Calculated properties

## ω-titanium, +2.4% strain applied along the [1-100] axis
DFT (LDA) results
lowest Γ-point phonon frequency excluding acoustic modes (imaginary reported as negative): 132.0 1/cm

## Lu4O9Sr3 (#146)
DFT (r2SCAN) results
E_above_hull: 53 meV per atom
E_coh per atom: 6.52 eV/atom
crystal density: 7.50 g/cm^3

## BiUTiO6 (P-31c)
r²SCAN+U results
hole effective density of states (Nv) at room temperature: 2e+21 per cm³
energy separation to the next valence band of the same spin: 0.00 eV
ΔE to VB top of opposite spin: 0.41 eV

## LiH(100) grown on GaP(110)
r²SCAN+rVV10 results
work of separation: 0.597 J/m2
smallest cross-interface atomic separation: 1.70 angstrom
interfacial dipole: -1.67 eV